| formula | space group | theory | unit-cell volume (Z = 8) [Å³] | volume per atom [Å³] |
|---|---|---|---|---|
| BaS6 | Pbca, #61 | r2SCAN+rVV10 | 1403 | 25.06 |